Calculations on mobile holes (h⁺) in BaSe4SrTi (P21/m, monoclinic) with HSE06 with spin–orbit coupling yield a Seebeck coefficient at 300 K and a carrier concentration of 1e+18 cm⁻³ of 620 μV K⁻¹, a Seebeck coefficient at 300 K and a carrier concentration of 1e+19 cm⁻³ of 422 μV K⁻¹, a Seebeck coefficient at 300 K and a carrier concentration of 1e+20 cm⁻³ of 225 μV K⁻¹ and a Seebeck coefficient at 300 K and a carrier concentration of 1e+21 cm⁻³ of 57 μV K⁻¹.

With DFT (r2SCAN), we obtain for GaRu2Sc (P4/mmm, tetragonal) a m(Ru) of 0.19 Bohr magnetons.

With hybrid DFT (HSE06), we obtain for the (010) surface of LuO4Y (Cm, monoclinic) (top layer LuO4Y, then LuO4Y, from the bulk band edges) a surface ionization energy of 5.62 eV.

With PET-MAD-S 1.6 (machine-learned potential), we obtain for germanium substituting for gallium in AuGaLa6 (C2/m, monoclinic) (1 out of 4) (remark: doubtful: it relaxed to a cell whose proportions differ from the given one's by over 8%) an energy of substitution of -0.48 eV.

With DFT (r2SCAN), we obtain for Mg3Rh2Sr (P6/mmm, hexagonal) a Mg–Rh nearest-neighbor distance of 2.66 Å and a Sr–Rh nearest-neighbor distance of 3.16 Å.

Calculations on a vacant zinc site in AlLa3S7Zn (P63, hexagonal) (at the chemical potential limit most favorable to the defect) with r2SCAN with HSE06 band edges yield a ΔH_f (E_F = E_VBM + E_g/2) of -0.16 eV.

Calculations on C17H18O (P-1, triclinic) with r2SCAN with spin–orbit coupling yield a valence-band spin splitting of 0.00 meV, a valence-band linear Rashba/Dresselhaus spin-splitting coefficient of 0.00 eV Å, a spin-splitting energy ΔE (CB) of 0.00 meV and a CB spin-splitting coefficient α of 0.00 eV Å.

Calculations on manganese substituting for lithium in Li8Nb7O24Ta (R3, rhombohedral) (on the 3a site, fractional coordinates 0, 0, 0.5) with r2SCAN with HSE06 band edges (remark: further charges may be stable) yield a full width at half maximum of the emission band at 300 K for hole capture at charge +2 of 0.71 eV.